intermetallic La6In2Ga (P-62m, #189) / DFT (r2SCAN) / mean Bader charge (La) 0.93 e / mean Bader charge (In) -1.82 e / mean Bader charge (Ga) -1.94 e
AsF8I (C2/c, #15) / r2SCAN+rVV10 / mean Bader charge (As) 3.25 e / mean Bader charge (I) 1.98 e / mean Bader charge (F) -0.65 e
DyRuSi (Pnma) / DFT (r2SCAN) / mean Bader charge (Dy) 1.50 e / mean Bader charge (Ru) -1.21 e / mean Bader charge (Si) -0.28 e
intermetallic NiPt9In2 (P4/mmm, #123) / DFT (r2SCAN) / mean Bader charge (Ni) 0.62 e / mean Bader charge (Pt) -0.32 e / mean Bader charge (In) 1.15 e
C2FeKO6 (R-3, #148) / r2SCAN+U / mean Bader charge (K) 0.89 e / mean Bader charge (Fe) 2.04 e / mean Bader charge (C) 2.39 e / mean Bader charge (O) -1.28 e
scandium zirconium nitride (ScZr4N5) (I4/m, #87) / DFT (r2SCAN) / mean Bader charge (Sc) 1.78 e / mean Bader charge (Zr) 2.01 e / mean Bader charge (N) -1.96 e
barium silver bromide (Ba2Ag2Br) (R-3m, #166) / r2SCAN+rVV10 / mean Bader charge (Ba) 1.27 e / mean Bader charge (Ag) -0.81 e / mean Bader charge (Br) -0.93 e
C25H28N2O12S2 (P1, #1) / r2SCAN+rVV10 / mean Bader charge (C) 0.27 e / mean Bader charge (H) 0.19 e / mean Bader charge (O) -1.29 e / mean Bader charge (N) -1.40 e / mean Bader charge (S) 3.18 e
La2Pt4GaGe3 (P-4m2) / DFT (r2SCAN) / mean Bader charge (La) 1.66 e / mean Bader charge (Pt) -1.15 e / mean Bader charge (Ga) 0.47 e / mean Bader charge (Ge) 0.26 e
C9H6Br2Cl2N4O2 (P-1, #2) / r2SCAN+rVV10 / mean Bader charge (C) 0.61 e / mean Bader charge (H) 0.43 e / mean Bader charge (O) -1.20 e / mean Bader charge (N) -1.32 e / mean Bader charge (Br) 0.05 e / mean Bader charge (Cl) -0.26 e
PSU2 (R-3m, #166) / DFT (r2SCAN) / mean Bader charge (U) 1.61 e / mean Bader charge (P) -1.74 e / mean Bader charge (S) -1.48 e
low quartz (silica) / DFT (r2SCAN) / mean Bader charge (Si) 3.37 e / mean Bader charge (O) -1.68 e
lanthanum palladium scandium sulfide (LaPdScS3) (P2_1/m, #11) / DFT (r2SCAN) / mean Bader charge (La) 1.84 e / mean Bader charge (Pd) -0.12 e / mean Bader charge (Sc) 1.81 e / mean Bader charge (S) -1.18 e
intermetallic LaMg2Ag (Cmcm, #63) / DFT (r2SCAN) / mean Bader charge (La) 1.12 e / mean Bader charge (Mg) 0.84 e / mean Bader charge (Ag) -2.80 e
C20H34N2NiO4P2S4 (P-1, #2) / r2SCAN+rVV10 / mean Bader charge (N) -1.33 e / mean Bader charge (H) 0.05 e / mean Bader charge (Ni) 1.02 e / mean Bader charge (C) 0.18 e / mean Bader charge (P) 2.85 e / mean Bader charge (O) -1.36 e
vanadium manganese carbide (V2Mn21C6) (P1, #1) / DFT (r2SCAN) / mean Bader charge (V) 0.86 e / mean Bader charge (Mn) 0.35 e / mean Bader charge (C) -1.52 e